| crystal | space group | case | theory | remark | result | measured |
|---|---|---|---|---|---|---|
| triclinic C26H27NO4 | P1, triclinic | - | r2SCAN+rVV10 shifted to the HSE06 gap | - | refractive index at 589 nm in a direction 48° from the b axis 1.72; refractive index at 589 nm in a direction 51° from the b axis 1.72; principal index of refraction at λ = 589 nm with vibration direction 25° from c 1.84 | - |
| triclinic C16H16N2O2S | P-1, triclinic | - | r2SCAN+rVV10 shifted to the HSE06 gap | - | direct-transition absorption onset at α = 1 × 10⁴ cm⁻¹ 3.36 eV; calculated optical absorption onset relative to E_g 0.16 eV; direct-transition absorption onset at α = 10 × 10⁴ cm⁻¹ 3.37 eV; direct optical absorption coefficient α at λ = 589 nm 0.00 per μm; ideal solar cell efficiency for a 0.5 μm thick absorber with direct absorption only 1.8 % | - |
| Th3Bi | P4/nmm | no spin | r²SCAN | - | calculated density 11.28 g/cm3; E_coh per atom 5.27 eV/atom; density of states at the Fermi level 0.973 per eV per atom | - |
| trigonal Bi1 F6 Zn1 | P-31c, trigonal | - | r²SCAN | - | net magnetic moment μ 0.03 μ_B/atom | - |
| hexagonal molybdenum mononitride | P63/mmc, hexagonal | - | r²SCAN | - | formation enthalpy -0.50 eV/atom | MoN (phase not stated): formation enthalpy -70 kJ/mol |
| rhombohedral ordered In0.75Al0.25Sb | R3m, rhombohedral | - | HSE06 | - | frequency of the lowest Γ-point optical mode (negative values denote imaginary frequencies) 31.63 cm-1 | - |
| monoclinic As1 Ca2 O7 V1 | Cm, monoclinic | for T = 300 K | r²SCAN | - | cubic anharmonicity of the forces at classical thermal amplitudes as a percentage of the harmonic term 15 | - |
| rhombohedral Bi1 Ca2 O6 Sb1 | R3, rhombohedral | free holes | r2SCAN + spin-orbit coupling | - | Seebeck coefficient at 600 K and a carrier concentration of 1e+18 cm⁻³ 771 μV K⁻¹; Seebeck coefficient at 600 K and a carrier concentration of 1e+19 cm⁻³ 573 μV K⁻¹; Seebeck coefficient at 600 K and a carrier concentration of 1e+20 cm⁻³ 374 μV K⁻¹; Seebeck coefficient at 600 K and a carrier concentration of 1e+21 cm⁻³ 175 μV K⁻¹ | - |
| orthorhombic Ca1 Cd2 Pt1 | Pnma, orthorhombic | - | r²SCAN | - | reflectance at 450 nm 47 %; reflectance at 550 nm 57 %; reflectance at 633 nm 64 %; reflectance at 650 nm 64 % | - |
| (111) B2 LaMg surface | Pm-3m, cubic | La termination above Mg | r²SCAN | - | work function φ 2.40 eV | - |
| orthorhombic Cd1 Mg3 S3 Se1 | Pmm2, orthorhombic | - | PBEsol | - | calculated VBM–CBM gap 2.32 eV | - |
| cubic ordered AlSb0.25As0.75 | P-43m, cubic | - | r2SCAN and r2SCAN+rVV10 | signs depend on the cell's orientation | electro-optical coefficient r41 0.90 pm/V | - |
| tetragonal Fe2 Mn1 Ni4 Pt1 | P4/mmm, tetragonal | - | r²SCAN | - | net magnetic moment μ 1.69 μ_B/atom | - |
| orthorhombic Bi1 Ga1 O3 | Pcca, orthorhombic | ε_[001] = -2.4%, uniaxial | PBEsol | - | calculated VBM–CBM gap 1.82 eV | - |
| orthorhombic Ba1 Ni1 O5 Tb2 | Immm, orthorhombic | - | r2SCAN+U | - | avg. on-site spring constant k of Ba 83 N/m; avg. on-site spring constant k of Tb 249 N/m; avg. on-site spring constant k of Ni 249 N/m; avg. on-site spring constant k of O 155 N/m | - |
| Mg6Ni | P-1 | - | r²SCAN | - | elastic constant C24 15.8 GPa; elastic constant C25 6.8 GPa; elastic constant C26 -14.9 GPa; elastic constant C34 -15.2 GPa; elastic constant C35 -15.9 GPa; elastic constant C36 -5.0 GPa | - |
| monoclinic Se4 Te1 | Cc, monoclinic | free holes | HSE06 + spin-orbit coupling | - | Seebeck coefficient at 900 K and a carrier concentration of 1e+18 cm⁻³ 572 μV K⁻¹; Seebeck coefficient at 900 K and a carrier concentration of 1e+19 cm⁻³ 456 μV K⁻¹; Seebeck coefficient at 900 K and a carrier concentration of 1e+20 cm⁻³ 260 μV K⁻¹; Seebeck coefficient at 900 K and a carrier concentration of 1e+21 cm⁻³ 75 μV K⁻¹ | - |
| ZrNi2Si2 | I4/mmm | - | r²SCAN | - | bulk modulus B 184 GPa | - |
| monoclinic Sn1 Te4 Y4 | C2/m, monoclinic | for T = 600 K | r2SCAN+rVV10 | metallic, and in good metals electrons carry most of the heat; the lattice part leaves out scattering by electrons, so may be too high | κ_L along a 1.7 W/mK; lattice thermal conductivity along [010] 3.0 W/mK; κ_lat (c axis) 1.9 W/mK | - |
| film of K2Pt (111) (Fm-3m) on Bi2Te3 (0001) (R-3m) | - | - | r2SCAN+rVV10 | - | work per unit area to separate the interface into two free surfaces 0.29 J m-2; shortest interfacial contact distance 3.36 Å | - |
| orthorhombic Cu3 Se2 Te2 V1 | Cmm2, orthorhombic | - | r²SCAN | - | powder SHG coefficient 16.3 pm/V; maximum SHG coefficient d for parallel pump and harmonic polarizations 26.2 pm/V; Miller's delta 0.032 pm/V | - |
| orthorhombic Al3 Co4 Ge1 | Pmmm, orthorhombic | - | r²SCAN | - | electric field gradient (EFG) V_zz at germanium nuclei -2.76 ×10²¹ V/m²; EFG asymmetry parameter η at the Ge site 0.85; absolute value of the nuclear quadrupole coupling constant of germanium 13.1 MHz; frequency of the uppermost Ge NQR line 2.05 MHz | - |
| tetragonal Pt3 Sc2 Sr1 | P4/mmm, tetragonal | - | r²SCAN | - | elastic constant C11 138 GPa; elastic constant C12 89.5 GPa; elastic constant C13 76.5 GPa; elastic constant C33 175 GPa; elastic constant C44 37.2 GPa; elastic constant C66 46.9 GPa | - |
| tetragonal Rh2 Zn3 | P4/m, tetragonal | - | r²SCAN | - | Fermi-level density of states 0.22 per eV per atom | - |
| monoclinic Na2 Ni3 | C2/m, monoclinic | - | PBEsol | - | cell parameter a 6.046 Å; b 9.214 Å; c 3.958 Å; calculated density 4.426 g/cm3; average nearest-neighbor distance 2.534 Å; mean Ni–neighbor distance (4 nearest neighbors) 2.293 Å | - |
| KAgPS3 | C2/m | - | r2SCAN+rVV10 | - | energy above hull (E_hull) 16 meV atom⁻¹; E_coh per atom 3.50 eV/atom; calculated density 3.22 g/cm3 | - |
| cubic rubidium hexachloroplatinate | Fm-3m, cubic | excess electron self-trapped as a small polaron | r2SCAN+rVV10 | - | self-trapping energy 0.26 eV; energy level below the conduction band minimum 1.16 eV; lattice deformation energy 0.90 eV | - |
| monoclinic Pd5 Sb2 Se2 | C2/m, monoclinic | - | r²SCAN | - | product of resistivity and electron mean free path along the least favourable axis 29.9 ×10⁻¹⁶ Ω m² | - |
| orthorhombic Co1 Mo1 Pt2 | Pmm2, orthorhombic | 90° spiral spin structure | PBEsol | - | DOS near E_F (about ±0.4 eV) 1.034 states/eV per atom; max. atomic spin moment m_s 1.664 Bohr magnetons; total energy relative to the calculation initialised with parallel magnetic moments 20.19 meV per Co atom | - |
| rhombohedral Cd3 Mg2 S1 Te4 | R3m, rhombohedral | - | PET-OMAD-S (machine-learned potential) | - | frequency of the lowest Γ-point optical mode (negative values denote imaginary frequencies) 21.09 cm-1 | - |
| trigonal Br6 K1 La1 Pb1 | P-31c, trigonal | - | r2SCAN+rVV10 | - | number of electrons in occupied 4f states per La atom 0.2; VBM-referenced center of mass of the occupied La 4f partial DOS -0.89 eV; number of electrons in occupied 4p states per Br atom 5.5; VBM-referenced center of mass of the occupied Br 4p partial DOS -1.26 eV | - |
| CuAu-ordered GaAs0.5P0.5 | - | - | r²SCAN | - | Fröhlich α for holes 0.18; Fröhlich α for electrons 0.17 | - |